crystal, symmetry, theory, remark, result
Hf₄O, Pm3̄m, MACE-MPA-0 (machine-learned potential), -, unit cell volume (5 atoms) 89.81 Å³
CaPbHgO₂Cl₂, Cm, r2SCAN, -, unit cell volume (14 atoms) 292.0 Å³; volume per atom 20.86 Å³
TaWMo, Fmm2, PBEsol, -, unit cell volume 193.1 Å³; number of formula units Z 4; volume per atom 16.09 Å³
Ta5Fe, P4/mmm, EAM (force field), -, unit cell volume 99.90 Å³; number of atoms in the cell 6
CoAg₅, P4/mmm, HSE06, -, unit cell volume (Z = 1) 101.8 Å³; volume per atom 16.96 Å³
LaY₃, P6̄m2, r²SCAN+SOC, -, unit cell volume (4 atoms) 138.8 Å³
InNbS4, R-3m, LDA, -, "unit cell volume (hexagonal axes, 18 atoms) 349.5 Å³"
SnGa₄O₇, Pc, r2SCAN, -, unit cell volume (24 atoms) 339.3 Å³
NbSn₂, Fddd, HSE06, -, unit cell volume (48 atoms) 1066 Å³
Ba3RaF8, Pm-3m, HSE06, -, unit cell volume (Z = 1) 244.8 Å³
SbNS₂F₆, C2/m, r²SCAN+D4, -, unit cell volume 328.2 Å³; number of atoms in the cell 20
SbBP₂, P3m1, PBEsol, -, unit cell volume 142.9 Å³; number of formula units Z 2
Mn6SnGe, P4/mmm, SevenNet-l3i5 (machine-learned potential), not the ground state, unit cell volume (8 atoms) 108.3 Å³
In₂AlP₃, Imm2, PBEsol, -, unit cell volume (12 atoms) 282.8 Å³
ordered In₀.₇₅Ga₀.₂₅P₀.₅Sb₀.₅, C2, PBEsol, -, unit cell volume 449.0 Å³; number of atoms in the cell 16
K₂CuGa₃Se₆, C2/c, HSEsol, -, unit cell volume (Z = 8) 2468 Å³
MgZn₂O₃, F222, PBE, -, unit cell volume (24 atoms) 295.5 Å³
CsAtF, I4/mmm, r²SCAN+rVV10, -, unit cell volume (Z = 4) 414.8 Å³
Co₁₁Si₅, Pm3̄m, PBEsol, -, unit cell volume 166.4 Å³; number of atoms in the cell 16
Ag₂CdGeSe₃S, Cm, PBEsol, -, unit cell volume (Z = 2) 396.2 Å³
SnSiO₄, Pnc2, LDA, -, unit cell volume 115.9 Å³; number of formula units Z 2
Pt₅Sn₂, P4/mmm, r2SCAN, -, unit cell volume 122.9 Å³; number of atoms in the cell 7
Sc₂NbB₆, P6/mmm, SCAN+rVV10, -, unit cell volume (9 atoms) 86.00 Å³
CsKMoOF₅, Imm2, PET-OMat-S (machine-learned potential), -, unit cell volume 387.1 Å³; number of formula units Z 2
YMn₂Si₂, I4/mmm, r2SCAN, -, unit cell volume (Z = 2) 158.0 Å³; volume per atom 15.80 Å³
zinc metasilicate (ZnSiO₃), Pnc2, r²SCAN+D3(BJ)-ATM, -, unit cell volume (20 atoms) 172.0 Å³
ordered Mg₀.₂₅Hg₀.₇₅O, Cmmm, PBEsol, -, unit cell volume (16 atoms) 211.7 Å³; volume per atom 13.23 Å³
SrNb2O4, Pbcm, HSE06, -, unit cell volume 370.7 Å³; number of formula units Z 4
A15 Ta₃Sb, -, PET-OMAD-S (machine-learned potential), -, unit cell volume (Z = 2) 143.8 Å³; volume per atom 17.98 Å³
Pt2InSb, P21/m, PET-OMat-S (machine-learned potential), -, unit cell volume (8 atoms) 157.9 Å³
InGaAs₂, P3m1, PBE, -, unit cell volume 106.8 Å³; number of formula units Z 1
Pb2Sb2Te5, Cm, PBEsol, -, unit cell volume (18 atoms) 605.0 Å³